Computed values

PBE+D3(BJ) gives trigonal ZnIn6GeN8 (space group #156) a conventional cell volume of 234.5 Å³, a number of formula units Z of 1 and a volume per atom of 14.66 Å³.

DFT (r2SCAN) gives triclinic Be8CoAl8Si7N24 (space group #1) a conventional cell volume of 436.8 Å³ and a number of atoms in the cell of 48.

HSEsol gives monoclinic WBr2Cl4 (space group #12) a conventional cell volume of 412.4 Å³ and a number of formula units Z of 2.

PBEsol+U gives CsLuS2 (space group R-3m) a conventional cell volume (hexagonal axes) of 321.8 Å³ and a number of formula units Z of 3.

DFT-PBE gives orthorhombic PdFePtNi (space group #47) a conventional cell volume (Z = 1) of 54.62 Å³.

r²SCAN+rVV10 gives monoclinic Gd2FeIrB4 (space group #11) a conventional cell volume (Z = 2) of 196.3 Å³.

r²SCAN+D3(BJ) predicts that Sc2SSe2 (space group R-3m) has a conventional cell volume (hexagonal axes) of 341.4 Å³ and a number of atoms in the cell of 15.

DFT (r2SCAN) gives C15 ZrCo2 a conventional cell volume of 335.0 Å³ and a number of formula units Z of 8.

DFT-PBEsol predicts that rocksalt HfC (space group #225) has a conventional cell volume of 98.39 Å³, a number of atoms in the cell of 8 and a volume per atom of 12.30 Å³.

SOGGA11 predicts that ilmenite-type MgSnO3 (space group R-3) has a conventional cell volume (hexagonal axes) of 350.8 Å³ and a number of atoms in the cell of 30.

DFT (r2SCAN) gives α-FeP4 (space group P21/c) a conventional cell volume of 431.1 Å³ and a number of formula units Z of 6.

HSE06+D3(BJ) gives AuGaSeTe (space group R3m) (remark: doubtful: it relaxed to a cell whose proportions differ from the given one's by over 8%) a conventional cell volume (hexagonal axes, Z = 6) of 569.5 Å³ and a volume per atom of 23.73 Å³.

r²SCAN+D4 predicts that rhombohedral SeF6 (space group #148) has a conventional cell volume (hexagonal axes) of 281.4 Å³ and a number of atoms in the cell of 21.

PET-OMat-S (machine-learned potential) predicts that tetragonal Mn4Fe4Co (space group #139) has a conventional cell volume (Z = 2) of 202.4 Å³.

BLYP predicts that Cr3Si (space group Pm-3n) has a conventional cell volume of 95.12 Å³ and a number of atoms in the cell of 8.

r²SCAN+U predicts that monoclinic Cu2VO3 (space group #12) has a conventional cell volume of 533.3 Å³, a number of atoms in the cell of 48 and a volume per atom of 11.11 Å³.

PBE+D3(BJ) predicts that tetragonal SnCdO2 (space group #99) has a conventional cell volume of 68.11 Å³ and a number of formula units Z of 1.

DFT-PBEsol predicts that monoclinic TlLiCd3O4 (space group #8) has a conventional cell volume of 269.6 Å³ and a number of atoms in the cell of 18.

DFT (r2SCAN) gives tetragonal GdFeSi (space group #129) a conventional cell volume of 110.7 Å³ and a number of formula units Z of 2.

PET-OMat-S (machine-learned potential) gives monoclinic CaMgH4 (space group #11) a conventional cell volume of 128.4 Å³ and a number of atoms in the cell of 12.

rVV10 predicts that monoclinic MnCoO4 (space group #4) (remark: doubtful) has a conventional cell volume of 125.0 Å³, a number of formula units Z of 2 and a volume per atom of 10.42 Å³.

DFT (r2SCAN) gives D019 NbCo3 a conventional cell volume of 96.48 Å³ and a number of formula units Z of 2.

DFT (r2SCAN) gives orthorhombic KCdAs (space group #61) a conventional cell volume of 712.3 Å³ and a number of formula units Z of 8.

rVV10 gives C24H20ClNO2Te2 (space group P-1) a conventional cell volume of 1103 Å³ and a number of formula units Z of 2.